Computed values

AuNi2Sn in P4/mmm by PBEsol → unit cell volume (4 atoms) 56.97 Å³
TlAlPAs in Pmm2 by PET-OMat-S (machine-learned potential) → unit cell volume 102.9 Å³, number of atoms in the cell 4